With DFT (r2SCAN), we obtain for rock-salt RbF [Fm-3m] a mean Bader charge (Rb) of 0.88 e and a mean Bader charge (F) of -0.88 e.

With DFT (r2SCAN), we obtain for Nb$_{4}$C$_{2}$BiAs [P$\bar{6}$m2, No. 187] a mean Bader charge (Nb) of 1.40 e, a mean Bader charge (C) of -1.88 e, a mean Bader charge (Bi) of -0.68 e and a mean Bader charge (As) of -1.14 e.

Calculations on CaRhSn$_{5}$ [P4/mmm, No. 123] with DFT (r2SCAN) yield a mean Bader charge (Ca) of 1.35 e, a mean Bader charge (Rh) of -0.86 e and a mean Bader charge (Sn) of -0.10 e.

With DFT (r2SCAN), we obtain for La3YNi8 [R3m] a mean Bader charge (La) of 1.11 e, a mean Bader charge (Y) of 1.51 e and a mean Bader charge (Ni) of -0.60 e.

With DFT (r2SCAN), we obtain for TaNi$_{3}$ [Pmmn, No. 59] a mean Bader charge (Ta) of 1.37 e and a mean Bader charge (Ni) of -0.46 e.

Calculations on Y$_{3}$In [I4/mmm, No. 139] with DFT (r2SCAN) yield a mean Bader charge (Y) of 0.73 e and a mean Bader charge (In) of -2.19 e.

Calculations on C$_{2}$H$_{4}$N$_{2}$O$_{4}$ [P$\bar{1}$, No. 2] with r2SCAN+rVV10 yield a mean Bader charge (C) of 1.30 e, a mean Bader charge (H) of 0.20 e, a mean Bader charge (O) of -0.83 e and a mean Bader charge (N) of -0.03 e.

Calculations on CoFeS4 [P2/m] with DFT (r2SCAN) yield a mean Bader charge (Co) of 0.73 e, a mean Bader charge (Fe) of 0.82 e and a mean Bader charge (S) of -0.39 e.

With DFT (r2SCAN), we obtain for ScHfIr$_{4}$Si$_{2}$ [Amm2, No. 38] a mean Bader charge (Sc) of 1.66 e, a mean Bader charge (Hf) of 1.85 e, a mean Bader charge (Ir) of -1.33 e and a mean Bader charge (Si) of 0.91 e.

With DFT (r2SCAN), we obtain for Ca$_{3}$Au$_{4}$Ge$_{4}$ [Immm, No. 71] a mean Bader charge (Ca) of 1.46 e, a mean Bader charge (Au) of -0.89 e and a mean Bader charge (Ge) of -0.20 e.

With DFT (r2SCAN), we obtain for HfIr [P2$_{1}$/m, No. 11] a mean Bader charge (Hf) of 1.74 e and a mean Bader charge (Ir) of -1.74 e.

With DFT (r2SCAN), we obtain for La$_{3}$CO$_{2}$ [Fddd, No. 70] a mean Bader charge (La) of 1.66 e, a mean Bader charge (C) of -2.05 e and a mean Bader charge (O) of -1.46 e.

Calculations on RbAuSe2 [P4/mbm] with r2SCAN+rVV10 yield a mean Bader charge (Rb) of 0.80 e, a mean Bader charge (Au) of 0.11 e and a mean Bader charge (Se) of -0.45 e.

With DFT (r2SCAN), we obtain for Y2CuZn [P4/mmm] a mean Bader charge (Y) of 1.50 e, a mean Bader charge (Cu) of -1.57 e and a mean Bader charge (Zn) of -1.43 e.

With DFT (r2SCAN), we obtain for CrFeNi$_{2}$ [I$\bar{4}$m2, No. 119] a mean Bader charge (Cr) of 0.72 e, a mean Bader charge (Fe) of 0.17 e and a mean Bader charge (Ni) of -0.45 e.

Calculations on CaMg14FeO16 [Pmmm] with r2SCAN+U yield a mean Bader charge (Ca) of 1.48 e, a mean Bader charge (Mg) of 1.74 e, a mean Bader charge (Fe) of 1.39 e and a mean Bader charge (O) of -1.71 e.

Calculations on C12H15Cl2NO4 [P-1] with r2SCAN+rVV10 yield a mean Bader charge (C) of 0.38 e, a mean Bader charge (H) of 0.13 e, a mean Bader charge (O) of -1.21 e, a mean Bader charge (N) of -1.15 e and a mean Bader charge (Cl) of -0.25 e.

With DFT (r2SCAN), we obtain for Nb$_{2}$RhSi$_{2}$ [C2/m, No. 12] a mean Bader charge (Nb) of 1.06 e, a mean Bader charge (Rh) of -1.40 e and a mean Bader charge (Si) of -0.36 e.

Calculations on Zr$_{2}$VAl [P4/mmm, No. 123] with DFT (r2SCAN) yield a mean Bader charge (Zr) of 0.78 e, a mean Bader charge (V) of -0.50 e and a mean Bader charge (Al) of -1.07 e.

Calculations on double hexagonal close-packed Ce [P6$_{3}$/mmc, No. 194] with DFT (r2SCAN) yield a mean Bader charge (Ce) of 0.00 e.

Calculations on WRh5 [Amm2] with DFT (r2SCAN) yield a mean Bader charge (W) of 0.97 e and a mean Bader charge (Rh) of -0.19 e.

Calculations on Na$_{4}$La$_{3}$AcSe$_{8}$ [R$\bar{3}$m, No. 166] with r2SCAN+rVV10 yield a mean Bader charge (Na) of 0.86 e, a mean Bader charge (La) of 1.85 e, a mean Bader charge (Ac) of 1.98 e and a mean Bader charge (Se) of -1.37 e.

With DFT (r2SCAN), we obtain for PuAsOSe2 [Pccm] a mean Bader charge (Pu) of 2.09 e, a mean Bader charge (As) of 0.53 e, a mean Bader charge (O) of -1.29 e and a mean Bader charge (Se) of -0.66 e.

Calculations on La$_{2}$MgMnSe$_{5}$ [Cmc2$_{1}$, No. 36] with DFT (r2SCAN) yield a mean Bader charge (La) of 1.87 e, a mean Bader charge (Mg) of 1.68 e, a mean Bader charge (Mn) of 1.08 e and a mean Bader charge (Se) of -1.30 e.

With DFT (r2SCAN), we obtain for Nb$_{2}$MnFe$_{3}$ [R$\bar{3}$m, No. 166] a mean Bader charge (Nb) of 0.78 e, a mean Bader charge (Mn) of -0.18 e and a mean Bader charge (Fe) of -0.46 e.

Calculations on Sr$_{3}$Ga$_{3}$N$_{5}$ [P$\bar{1}$, No. 2] with DFT (r2SCAN) yield a mean Bader charge (Sr) of 1.48 e, a mean Bader charge (Ga) of 1.49 e and a mean Bader charge (N) of -1.78 e.

Calculations on Sr$_{3}$AcMn$_{2}$O$_{8}$ [Amm2, No. 38] with r2SCAN+U yield a mean Bader charge (Sr) of 1.59 e, a mean Bader charge (Mn) of 1.88 e, a mean Bader charge (Ac) of 2.23 e and a mean Bader charge (O) of -1.34 e.

Calculations on Rb$_{3}$YAc$_{2}$Te$_{6}$ [C2/m, No. 12] with r2SCAN+rVV10 yield a mean Bader charge (Rb) of 0.78 e, a mean Bader charge (Y) of 1.90 e, a mean Bader charge (Ac) of 1.92 e and a mean Bader charge (Te) of -1.35 e.

Calculations on Mn5Pd6Zn [Immm] with DFT (r2SCAN) yield a mean Bader charge (Mn) of 0.80 e, a mean Bader charge (Pd) of -0.72 e and a mean Bader charge (Zn) of 0.35 e.

Calculations on C$_{28}$H$_{20}$Cl$_{2}$F$_{10}$P$_{2}$Pt [P$\bar{1}$, No. 2] with r2SCAN+rVV10 yield a mean Bader charge (Pt) of 0.24 e, a mean Bader charge (C) of 0.08 e, a mean Bader charge (P) of 1.88 e, a mean Bader charge (H) of 0.07 e, a mean Bader charge (Cl) of -0.49 e and a mean Bader charge (F) of -0.67 e.

With DFT (r2SCAN), we obtain for Y$_{4}$AgGa$_{12}$ [Im$\bar{3}$m, No. 229] a mean Bader charge (Y) of 1.57 e, a mean Bader charge (Ag) of -0.55 e and a mean Bader charge (Ga) of -0.48 e.

Calculations on HfSnAs$_{2}$ [P$\bar{6}$m2, No. 187] with DFT (r2SCAN) yield a mean Bader charge (Hf) of 1.77 e, a mean Bader charge (Sn) of 0.74 e and a mean Bader charge (As) of -1.26 e.